Computed values

crystal & symmetry & theory & electron mass (along b) [m_e] & electron mass (at 10° from [10−1]) [m_e] & electron mass (at 12° from [101]) [m_e] \\
\hline
Sr2Cu2HfS5 & C2/m & r2SCAN meta-GGA & 0.27 & 0.56 & 2.9 \\